Calculated properties

RbH$_{3}$P$_{2}$O$_{6}$ (P-1, no. 2) | r²SCAN | B$_{0}$ 21 GPa
CaBiCuSe$_{3}$ (P2$_{1}$/m, no. 11) | r²SCAN+rVV10 | B$_{0}$ 52 GPa
zinc-blende BP (F-43m) | vdW-DF3-opt2 | B$_{0}$ 165 GPa; vs measured: bulk modulus 175 GPa (polycrystal, 298 K)
Sn$_{3}$Se$_{4}$ (R-3m, no. 166) | r²SCAN+rVV10 | B$_{0}$ 39 GPa
Ti$_{7}$WRu$_{6}$ (R-3, no. 148) | r²SCAN | B$_{0}$ 225 GPa
trirutile ZnTa$_{2}$O$_{6}$ | r²SCAN | B$_{0}$ 207 GPa
Ba$_{6}$Ag$_{2}$In (Immm, no. 71) | r²SCAN | B$_{0}$ 15 GPa
Ga2AlN3 (Imm2) | r²SCAN | B$_{0}$ 201 GPa
Mg$_{3}$CoO$_{4}$ (Cmmm, no. 65) | r²SCAN+U | B$_{0}$ 173 GPa
YAP (YAlO$_{3}$) | r²SCAN | B$_{0}$ 210 GPa; vs measured: bulk modulus 192 GPa
MgCrF5 (P21/c) | r²SCAN+U | B$_{0}$ 55 GPa
CaNb$_{2}$Al$_{4}$ (I4/mmm, no. 139) | r²SCAN | B$_{0}$ 101 GPa
CdAlSbS (R3m, no. 160) | r²SCAN+rVV10 | B$_{0}$ 57 GPa
Sr2PtAuN (P4/mmm) | GGA-PBEsol | B$_{0}$ 76 GPa
Y$_{3}$Ru$_{2}$Ge$_{4}$ (C2/m, no. 12) | r²SCAN | B$_{0}$ 109 GPa
CaMg$_{2}$S$_{3}$ (P-3m1, no. 164) | MACE-MPA-0+D3(BJ) (machine-learned potential) | B$_{0}$ 75 GPa
dysprosium ruthenium phosphide (DyRu2P2) (I4/mmm) | r²SCAN | B$_{0}$ 178 GPa
ZrMoNi$_{2}$Ge$_{4}$ (P4mm, no. 99) | MACE-MPA-0 (machine-learned potential) | B$_{0}$ 131 GPa
chalcopyrite LiInSe$_{2}$ | r²SCAN+rVV10 | B$_{0}$ 36 GPa
BaAgB$_{9}$O$_{15}$ (R3c, no. 161) | r²SCAN | B$_{0}$ 60 GPa
Ba$_{2}$FeH$_{6}$ (Fm-3m, no. 225) | GGA-PBEsol | B$_{0}$ 47 GPa
Sc$_{3}$CoAu$_{2}$ (P4/mmm, no. 123) | r²SCAN | B$_{0}$ 110 GPa
Sc$_{2}$TiMnRh$_{2}$ (P-3m1, no. 164) | r²SCAN | B$_{0}$ 118 GPa
Ti$_{2}$ZnSi (P4/mmm, no. 123) | SevenNet-0 (machine-learned potential) | B$_{0}$ 127 GPa